Zn8NbZr2Sc in #160 by r2SCAN meta-GGA (remark: metallic, and in good metals electrons carry most of the heat) => bulk over shear modulus 1.66, longitudinal sound speed 5.35 km/s, transverse sound speed 3.09 km/s, mean sound speed 3.43 km/s, Debye temperature 405 K, minimum lattice thermal conductivity 1.0 W/(m K)
BiCaTlO4 in #74 by r2SCAN meta-GGA => r2SCAN gap without the coupling 1.40 eV
W2CuLaO8 in #2 by r2SCAN meta-GGA => electron density of states mass 3.0 m_e, effective density of conduction states at 300 K 1.3e+20 per cm³, distance to the next conduction band 0.50 eV, hole mass 4.6 m_e, hole density of states mass 4.6 m_e, effective density of valence states at 300 K 2.5e+20 per cm³
Ag2Sn3Se8 in C2/m, In substituting for Sn (site 2 of 2), 1 in 6 by BEEF-vdW => substitution energy 0.20 eV
PdMnZr4 in #124 by r2SCAN meta-GGA => shear modulus 20.0 GPa, Young's modulus 56.6 GPa, Poisson ratio 0.41, density 7.25 g/cm³, hydrostatic bulk modulus 108 GPa, universal anisotropy index 1.8
AlGaSrTe4 in #125, mobile holes (h⁺) by r²SCAN with spin–orbit coupling (remark: The undoped crystal's own electrons and holes change the coefficient by 10 μV/K or more up to 10¹⁸ per cm³ at 900 K, and the second set's often at heavier doping and lower temperature too. Those values hang on the gap, and on giving electrons and holes the same relaxation time. r2SCAN usually makes a gap too narrow. HSE06 gives these bands a gap of 1.33 eV) => highest power factor over relaxation time (300 K) 7.6 ×10¹⁰ W/(m K² s), highest power factor over relaxation time (600 K) 21 ×10¹⁰ W/(m K² s), highest power factor over relaxation time (900 K) 30 ×10¹⁰ W/(m K² s)
Mg2Sn3S8 in C2/m, temperature: 300 by Boltzmann equation in PET-MAD, on a structure that the potential relaxed and DFT didn't => mean lattice thermal conductivity at 300 K by the Boltzmann equation in a learned potential 2.81 W/(m K), lattice thermal conductivity in its best direction at 300 K by the Boltzmann equation in a learned potential 4.19 W/(m K), lattice thermal conductivity in its worst direction at 300 K by the Boltzmann equation in a learned potential 0.99 W/(m K), ratio of the best direction's lattice thermal conductivity to the worst's at 300 K by the Boltzmann equation in a learned potential 4.25, mean lattice thermal conductivity with one isotope of each element at 300 K by the Boltzmann equation in a learned potential 2.83 W/(m K), mean width of the phonons, as a share of their frequency, at 300 K by the Boltzmann equation in a learned potential 3.80 %
CoPt (001)/Ca2AsI (10-11) interface by r²SCAN+rVV10 with HSE06 band edges (remark: this method failed a lab check: a barrier's change between two metals on one substrate) => electron barrier 0.805 eV, hole barrier 1.30 eV
La2MgPt4Sn3 in P-4m2 by r2SCAN meta-GGA => electrons per atom (filled shells, Sn 5s) 1.4, band centre from the Fermi level (filled shells, Sn 5s) -8.00 eV, electrons per atom (filled shells, Sn 5p) 2.9, band centre from the Fermi level (filled shells, Sn 5p) -3.30 eV
PbBaGeS4 in #11 by r²SCAN+rVV10 => distance to the next valence band 0.00 eV
TaCa5N5 in #57 by r2SCAN meta-GGA => rms displacement at 298 K (N, a) 0.086 Å, rms displacement at 298 K (N, b) 0.091 Å, rms displacement at 298 K (N, c) 0.088 Å
PtSn2S6 in #12 by rVV10 (remark: without LO-TO splitting) => top optical phonon 316 cm-1
K2Cr2SiSe6 in C2/m by HSE06 hybrid DFT => calculated band gap 2.01 eV
CaAuCd3 in I4mm by HSE06 hybrid DFT => calculated band gap 0.00 eV
AlPtMn in #194 by r2SCAN meta-GGA => mean ε2 of the transitions between bands from 800 to 2500 nm 21.5, mean absorption of a small sphere in water from 700 to 1350 nm 6.7 μm² per μm³, mean absorption of a small sphere in water from 400 to 700 nm 20.7 μm² per μm³
Ag3As in I4/mmm by HSE06 hybrid DFT => calculated band gap 0.00 eV